DFT results

At the r2SCAN+rVV10 level, BaTaSbS<sub>6</sub> [P312] shows a conventional cell volume of 243.5 Å³ and a number of atoms in the cell of 9.